Compound & Symmetry & Functional & Unit cell volume [Å³] & Number of atoms in the cell \\
\hline
SnNi2SeS2 & #12 & DFT (r2SCAN) & 428.7 & 24 \\